First-principles data

- Ga2B2N3P (R3m, no. 160): r2SCAN+rVV10 unit cell volume (hexagonal axes) 246.0 Å³, number of atoms in the cell 24
- Hf3Sn2B3 (P-6m2): r2SCAN meta-GGA unit cell volume 244.3 Å³, number of formula units Z 2
- LaAt3 (Cmcm, no. 63): rVV10 unit cell volume (16 atoms) 684.9 Å³
- GaInO3 (R3c, no. 161): GGA-PBEsol unit cell volume (hexagonal axes, 30 atoms) 331.9 Å³